Computed values

DFT (r2SCAN) predicts that Zr3HgN in Pm-3m has a magnetic moment per formula unit of 0.54 μB.
r2SCAN+rVV10 gives MgInSnAs3 in Imm2 a magnetic moment per formula unit of 0.00 μB.
DFT (r2SCAN) gives La2Mn2O3Se2 in I4/mmm a magnetic moment per formula unit of 0.00 μB.
DFT (r2SCAN) predicts that KSrTaO4 in P4/nmm has a magnetic moment per formula unit of 0.00 μB.
DFT (r2SCAN) gives NaNiTiO4 in P21/m a magnetic moment per formula unit of 1.00 μB.
DFT (r2SCAN) predicts that CrMnO4 in Cmcm (remark: not the ground state) has a magnetic moment per formula unit of 5.00 μB.
DFT (r2SCAN) gives sodium hydrogen cyanamide in Pbcm a magnetic moment per formula unit of 0.00 μB.
r2SCAN+SOC gives TiCrAs2 in Pmc21 (remark: another spin order may be lower) a magnetic moment per formula unit of 2.78 μB.
DFT (r2SCAN) gives Mg3NbFe8 in R3m a magnetic moment per formula unit of 17.39 μB.
r2SCAN+rVV10 predicts that MgTeCl6 in P-31c has a magnetic moment per formula unit of 0.00 μB.
AM05 predicts that Ta2Cr2MoFe in C2/m (remark: another spin order may be lower) has a magnetic moment per formula unit of 1.93 μB.
DFT (r2SCAN) predicts that Pd4Ag4Au in I4/mmm has a magnetic moment per formula unit of 0.00 μB.
DFT (r2SCAN) gives KCuThS3 in Cmcm a magnetic moment per formula unit of 0.00 μB.
MS0 predicts that BaAgNiF6 in C2 (remark: other calculations of this phase find no net moment) has a magnetic moment per formula unit of 1.00 μB.
DFT (r2SCAN) gives SmAu4Sn2 in I4/mmm (remark: 4f moments left out) a magnetic moment per formula unit of 0.00 μB.
HSEsol predicts that Ba2ZnSe3 in Pnma has a magnetic moment per formula unit of 0.00 μB.